Computed values

HfSe$_3$ (hafnium triselenide) (space group Cmcm), (110)-oriented surface, outermost layer Se, subsurface Se and Hf, from the bulk band edges by r2SCAN+rVV10 -> surface electron affinity 4.8 eV